Computed values

Formula & Symmetry & Functional & Remark & net magnetic moment μ [μ_B/atom] \\
\hline
SrCaLaN$_2$ & #156 & r²SCAN & - & 0.00 \\
Li$_2$PaAs$_2$ & #164 & r²SCAN & the magnetic order is undecided & 0.00 \\
rubidium scandium double tungstate & #164 & r²SCAN & - & 0.00 \\
Mg2SnSiP4 & I-42m & r2SCANh & - & 0.00 \\